{"formula": "SrSn₅", "sg": "#71", "xc": "DFT-r2SCAN", "elastic constant (C11) [GPa]": 82.0, "elastic constant (C12) [GPa]": 20.6, "elastic constant (C13) [GPa]": 45.3, "elastic constant (C22) [GPa]": 73.3, "elastic constant (C23) [GPa]": 20.3, "elastic constant (C33) [GPa]": 62.7}
{"formula": "KCN₇", "sg": "#14", "xc": "DFT-r2SCAN", "elastic constant (C46) [GPa]": -2.8}